Computed values

r²SCAN run on LiBaBiICl5 (P1, #1) finished: unit cell volume = 284.4 Å³, number of atoms in the cell = 9, volume per atom = 31.60 Å³
r²SCAN run on Ru3Rh (P63/mmc, #194) finished: unit cell volume (8 atoms) = 108.7 Å³
r²SCAN run on LaEuON (P4/mmm, #123) finished: unit cell volume (4 atoms) = 69.36 Å³, volume per atom = 17.34 Å³
r²SCAN run on RhIr8HgAl8 (P4/nmm, #129) finished: unit cell volume (Z = 2) = 500.0 Å³